At the r²SCAN level, a neutral Rh-site vacancy (V_{Rh}) in Rh2Pd7 (No. 162) (27-atom host supercell) shows an average DOS within approximately ±0.4 eV of the Fermi level of 1.670 states/eV per atom.
According to optB88-vdW, a neutral Mo vacancy (site 2 of 3) in TaMo3SSe7 (P3m1) (36-atom cell) has an average DOS within approximately ±0.4 eV of the Fermi level of 0.444 states/eV per atom.
At the r²SCAN level, MgLa7 (No. 225) shows an average DOS within approximately ±0.4 eV of the Fermi level of 1.269 states/eV per atom.
According to HSE, a Ge-on-Ga substitution (Ge_{Ga}) (site 1 of 3) in Sr2Pt3AuGa4 (No. 21) (1 in every 12 substituted) has an average DOS within approximately ±0.4 eV of the Fermi level of 0.376 states/eV per atom.
According to GGA-PBEsol, neutral Rh on the Au site (Rh_{Au}) (next to 5 Au and 5 Hf) in Hf2RhAu3 (No. 99) (24-atom host supercell) has an average DOS within approximately ±0.4 eV of the Fermi level of 0.385 states/eV per atom.
According to r²SCAN+SOC, Nb substituting for Hf in Ba3ScHf2O9 (P-3m1) (1 in 4) has an average DOS within approximately ±0.4 eV of the Fermi level of 0.481 states/eV per atom.
According to GGA-PBEsol, Ba2Cu4SnSb3 (P-4m2) has an average DOS within approximately ±0.4 eV of the Fermi level of 0.332 states/eV per atom.
At the optB88-vdW level, a neutral K-site vacancy (V_{K}) in K3WS4 (No. 217) (32-atom host supercell) shows an average DOS within approximately ±0.4 eV of the Fermi level of 0.495 states/eV per atom.
At the SG4 level, Nb2Ru (No. 69) shows an average DOS within approximately ±0.4 eV of the Fermi level of 0.889 states/eV per atom.
According to BEEF-vdW, Ca4MgAu (No. 216) has an average DOS within approximately ±0.4 eV of the Fermi level of 0.944 states/eV per atom.
According to GGA-PBEsol, a neutral Al vacancy in Zr5AlC2 (P-6m2) (32-atom cell) has an average DOS within approximately ±0.4 eV of the Fermi level of 0.658 states/eV per atom.
At the r²SCAN level, a Mo-on-Zr substitution (Mo_{Zr}) (next to 3 C and 3 N) in Zr2TiCN2 (No. 156) (with 12.5% molybdenum) shows an average DOS within approximately ±0.4 eV of the Fermi level of 0.308 states/eV per atom.
According to HISS, MnAl (No. 221) has an average DOS within approximately ±0.4 eV of the Fermi level of 0.290 states/eV per atom, a spin polarisation of the electronic states near the Fermi level of -52.99 % and a maximum atom-resolved spin moment of 4.038 μ_B. Measurements on MnAl (τ, P4/mmm) find an ordered moment of 1.94 μB (for Mn).
At the DFT-LDA level, Mg2Ga (No. 190) shows an average DOS within approximately ±0.4 eV of the Fermi level of 0.359 states/eV per atom.
According to HSE, Cu2BiO4 (I41/a) has an average DOS within approximately ±0.4 eV of the Fermi level of 0.173 states/eV per atom, a spin polarisation of the electronic states near the Fermi level of 91.73 % and a maximum atom-resolved spin moment of 0.483 μ_B.
According to rVV10, Mo3ZrSe8 (No. 164) has an average DOS within approximately ±0.4 eV of the Fermi level of 0.646 states/eV per atom.